crystal; symmetry; case; expt.; method; remark; result
rhombohedral ordered Cd0.6Zn0.4Se0.2Te0.8; R3m; point defect Va_Zn^0 (site 1 of 2), 40-atom cell, from the pure elements; -; r2SCAN; doubtful; defect formation enthalpy ΔHf 2.53 eV
monoclinic ZnCd2In3P3Se3; Cm; -; -; GW (G0W0 from PBEsol); -; calculated energy band gap 1.24 eV
Y2InSbO7; Imma; -; Y2InSbO7 (pyrochlore, Fd-3m): optical gap = 2.62 eV; HSE06; -; "calculated minimum direct band gap 4.03 eV; calculated E_gap with SO coupling 4.03 eV; calculated lowest direct energy gap with spin–orbit effects 4.03 eV"
orthorhombic intermetallic Mg5In; Cmmm; -; -; r2SCAN; -; "optical absorption per unit volume of a small spherical particle in water between 400 and 700 nm 5.9 μm²/μm³; optical absorption per unit volume of a small spherical particle in water between 700 and 1350 nm 1.4 μm²/μm³"
C4H6N6O3; C2/c; +1.2% biaxial strain in the (001) plane; -; HSE06+D3; -; calculated energy band gap 3.54 eV
hcp Au; P63/mmc; -; -; optB86b-vdW; -; lowest ω_opt(Γ) (< 0 if imaginary) 41.93 cm-1
monoclinic intermetallic Nb2Pd4Au3; C2/m; -; -; r2SCAN; -; "unscreened Drude plasma frequency ħω_p 2.57 eV; smallest principal Drude plasma energy ħω_p 2.12 eV; αs (opaque sample) 43 %; luminous transmittance of a 10 nm thick film 18 %; width of the energy range where the principal components of Re ε differ in sign 0.00 eV; average interband contribution to Im(ε) in the 800–2500 nm range 36"
SrAg2Se2; R-3m; -; -; r2SCAN; elastically unstable; "C11 103 GPa; C12 40.4 GPa; C13 30.1 GPa; C33 75.2 GPa; C44 -1.1 GPa; C14 -12.4 GPa"
trigonal Cs3ICl2; P-3m1; -; -; r2SCAN shifted to the HSE06 gap + SOC; -; "static refractive index n(0) 1.64; high-frequency dielectric constant 2.68; index of refraction n for 589 nm light 1.66; long-wavelength refractive-index anisotropy 0.008; Δn at 589 nm 0.009; Abbe number Vd 34"
cubic Zr3GeO8; P-43m; -; -; MACE-MPA-0 (machine-learned potential); -; E_form -3.11 eV per atom
triclinic C20H34N4O4S2; P-1; -; -; r2SCAN+rVV10; -; "sulfur electric field gradient (Vzz) 17.4 ×10²¹ V/m²; ηQ(S) 0.83; S quadrupolar coupling magnitude 29.2 MHz; highest-frequency S NQR line 16.2 MHz"
monoclinic Ag2CdGeTe3Se; Cm; -; -; PBE0; -; formation energy referenced to the I-42m phases of Ag2CdGeTe4 and Ag2CdGeSe4 6.805 meV per atom
rhombohedral ordered ReSTe0.75Se0.25; R3m; -0.5% biaxial strain in the (0001) plane; -; r2SCAN; -; "a 7.007 Å; unit-cell edge length c 17.68 Å; volumetric mass density 8.848 g/cc; mean nearest-neighbor separation 2.470 Å; minimum first-shell distance around Te 2.798 Å; maximum first-shell bond length around tellurium 2.804 Å"
MgBeTe2; I-42d; -; -; HSE06; -; "calculated minimum direct band gap 2.86 eV; calculated E_gap with SO coupling 2.57 eV"
rhombohedral RaTl2Po2; R-3m; -; -; r2SCAN+rVV10; -; "E above hull 12 meV per atom; E_coh 3.08 eV per atom; volumetric mass density 8.47 g/cc; ΔEf with SOC -0.744 eV per atom"
a-Se51Ge35Sb14; -; -; -; r2SCAN+rVV10; "a learned potential made the glass; this method failed its lab check; its conductivities tend to be low"; "Allen-Feldman thermal conductivity at 100 K 0.157 W/mK; Allen-Feldman thermal conductivity at 150 K 0.167 W/mK; Allen-Feldman thermal conductivity at 200 K 0.172 W/mK; Allen-Feldman thermal conductivity at 250 K 0.174 W/mK; Allen-Feldman thermal conductivity at 400 K 0.176 W/mK; Allen-Feldman thermal conductivity at 500 K 0.177 W/mK"
Ca2Pt3O8; R-3m; -; -; r2SCAN; -; net magnetic moment μ 0.00 Bohr magnetons per atom
monoclinic C30H18; P2_1/c; at 4 GPa; -; LDA; -; harmonic mean of the directional hole effective masses 0.892 mₑ
orthorhombic SbNS2Cl6; Immm; at 4 GPa; -; rev-vdW-DF2; -; calculated energy band gap 0.70 eV
orthorhombic Cu5Au6Ge (copper gold germanide); Cmmm; -; -; r2SCAN; -; N(EF) with SOC 0.32 per eV per atom
orthorhombic LaYO3 (lanthanum yttrium oxide); Ibca; O vacancy diffusion, ion charge: -2, path: the easiest; -; HSE06 on a learned potential's paths; -; barrier height for migration 0.75 eV
BaSrYWO6; P-1; -; -; r2SCAN+U; -; magnitude of ms(W) with SOC 0.41 μ_B
hexagonal intermetallic Au2InAl2; P6_3/mmc; -; -; r2SCAN; metallic, and in good metals electrons carry most of the heat; "Pugh's ratio B/G 3.65; longitudinal speed of sound 3.84 km/s; shear-wave speed cs 1.72 km/s; vm 1.94 km/s; TD 214 K; amorphous limit of the lattice thermal conductivity 0.55 W/mK"
a-O60Sr20Ti20; -; point defect O_i, mean over sites; -; HSE06; "this method missed its lab check; a learned potential made the glass; only 1 of 6 sites gave a value"; "vertical defect level above Ev, charge state 0 to -1 5.13 eV; Ec − E_vert(0→-1) -0.17 eV"